Compound; Symmetry; Case; Method; Remark; Result
PtSi3P2; P1, No. 1; -; HSE06 + spin-orbit coupling; -; "Seebeck coefficient S of the undoped material at 600 K -211 μV K⁻¹; Seebeck coefficient S of the undoped material at 900 K -182 μV K⁻¹"
lutetium yttrium oxide LuY3O6; C2, No. 5; nickel substitutional on lutetium (Ni(Lu)), 2a position with (x, y, z) = (0, 0, 0); r²SCAN with HSE06 band edges; further charges may be stable; "number of unpaired spins in charge state +3 0.00; number of unpaired spins in charge state +1 0.00; number of unpaired spins in charge state -1 2; number of unpaired spins in charge state -2 1; number of unpaired spins in charge state -3 0.00"
Rb-K-Bi compound Rb5KBi2; P-6m2, No. 187; -; r²SCAN+rVV10; -; "formation energy relative to the convex hull 4 meV/atom; E_coh per atom 1.76 eV/atom; density ρ 3.74 g/cm^3; SOC-corrected formation energy -0.482 eV/atom"
thallium tin bromide TlSn2Br5; I4/mcm, No. 140; -; r²SCAN+rVV10; -; "shear modulus 11.1 GPa; tensile modulus 27.9 GPa; Poisson's ratio σ 0.25; density ρ 5.71 g/cm^3; bulk modulus B 18.8 GPa; elastic anisotropy (universal index) 0.26"